Computed values

r²SCAN run on MgGe5 (space group P-62m, No. 189) finished: conventional cell volume (Z = 1) = 112.2 Å³
SevenNet-0 (machine-learned potential) run on Al3In (space group Pm-3m) finished: unit cell volume (4 atoms) = 77.77 Å³
PET-OMAD-S (machine-learned potential) run on rock-salt PbSe finished: unit cell volume = 227.5 Å³, number of atoms in the cell = 8, volume per atom = 28.43 Å³
GFN1-xTB (tight binding) run on wurtzite GeC (space group P6_3mc, No. 186) finished: volume of the conventional unit cell (Z = 2) = 49.71 Å³
r²SCAN run on Hf3ZrC2N2 (space group C2/m, No. 12) finished: volume of the unit cell = 195.0 Å³, number of atoms in the cell = 16
GGA-PBEsol run on KPb2 (space group Fd-3m) finished: volume of the unit cell = 842.8 Å³, number of atoms in the cell = 24
rVV10 run on Mn2CoO6 (space group C2/m) (remark: not the ground state) finished: cell volume V = 188.4 Å³, number of formula units Z = 2
PET-OMat-S (machine-learned potential) run on Zr3TiSe8 (space group Cmmm, No. 65) finished: volume of the conventional unit cell (24 atoms) = 625.0 Å³
CHGNet 0.3.0 (machine-learned potential) run on NaH (space group Fm-3m, No. 225) finished: cell volume V = 112.4 Å³, number of formula units Z = 4
MACE-MPA-0 (machine-learned potential) run on calcium titanate-type MgAl2O4 finished: unit cell volume = 247.0 Å³, number of atoms in the cell = 28, volume per atom = 8.822 Å³
GGA-PBEsol run on cubic perovskite BaNbO3 (space group Pm-3m, No. 221) finished: unit cell volume (5 atoms) = 69.33 Å³, volume per atom = 13.87 Å³
r²SCAN run on Al3NbO6 (space group Cmcm) finished: cell volume V (120 atoms) = 1190 Å³, volume per atom = 9.920 Å³
r²SCAN run on PbCd4S5 (space group I4/mmm, No. 139) finished: cell volume (Z = 2) = 432.7 Å³
MACE-MPA-0 (machine-learned potential) run on SnGeSiO6 (space group P2, No. 3) finished: cell volume (Z = 1) = 158.4 Å³
vdW-DF-cx run on Ta2Se (space group P4/nmm, No. 129) finished: unit-cell volume = 110.9 Å³, number of formula units Z = 2
r²SCAN run on Rb2TiWO6 (space group R3m, No. 160) finished: volume of the unit cell (hexagonal axes) = 394.2 Å³, number of atoms in the cell = 30